Q: What does r2SCAN+D3 give for glassy Ge₃₅Te₆₅ (remark: a learned potential made the glass)?
A: The calculated bandgap energy with band tails omitted is 0.900 eV.